- delafossite LaCuO2 [R-3m]: PET-OMAD-S (machine-learned potential) unit cell volume (hexagonal axes) 216.1 Å³, number of formula units Z 3
- tetragonal TlLaW2O8 [I-4]: r²SCAN+rVV10 unit cell volume (24 atoms) 363.8 Å³
- wurtzite InP [P63mc]: GFN1-xTB (tight binding) unit cell volume (Z = 2) 106.8 Å³, volume per atom 26.71 Å³
- η-AuSn4 [Ccce]: PET-OMat-S (machine-learned potential) volume of the unit cell 528.8 Å³, number of atoms in the cell 20
- Ta4BeAl [P4/mcc]: r²SCAN+rVV10 volume of the conventional unit cell (12 atoms) 189.5 Å³
- rhombohedral Mn2ScTaO6 [R3]: r²SCAN unit cell volume (hexagonal axes, Z = 3) 345.6 Å³
- tetragonal Sr2CaMg3 [P4/mmm]: MACE-MPA-0 (machine-learned potential) conventional cell volume (Z = 1) 208.4 Å³
- trigonal HgCd2Zn3Te6 [P3m1]: r²SCAN conventional cell volume (12 atoms) 382.4 Å³
- rhombohedral ThOI2 [R3m]: r²SCAN+D3(BJ) unit cell volume (hexagonal axes, 12 atoms) 347.4 Å³, volume per atom 28.95 Å³
- Sc2GaN3 [P-3m1]: PET-OMat-S+D3(BJ) (machine-learned potential) conventional cell volume 64.03 Å³, number of atoms in the cell 6
- tetragonal NpMn2Si2 [P4/mmm]: PET-OMat-S (machine-learned potential) unit-cell volume (10 atoms) 151.1 Å³, volume per atom 15.11 Å³
- tetragonal MnBeZn2O4 [I-42m]: r²SCAN unit cell volume 169.2 Å³, number of formula units Z 2
- trigonal Nb4W3Mo2 [P-3m1]: PBEsol unit cell volume (9 atoms) 146.9 Å³
- rhombohedral InGaSe3 [R-3]: r²SCAN unit cell volume (hexagonal axes) 709.3 Å³, number of formula units Z 6
- FeTaS4 [Cmmm]: SevenNet-l3i5 (machine-learned potential) unit-cell volume (12 atoms) 211.1 Å³, volume per atom 17.59 Å³
- orthorhombic MgZnSe2 [Pmc21]: PET-MAD-S 1.6 (machine-learned potential) unit cell volume 196.3 Å³, number of formula units Z 2